Computed values

Formula & Symmetry & Method & Lowest zone-center optical phonon frequency (negative if imaginary) [cm^-1] \\
\hline
V₂Pb & I4/mmm, tetragonal & PBEsol & 144.7 \\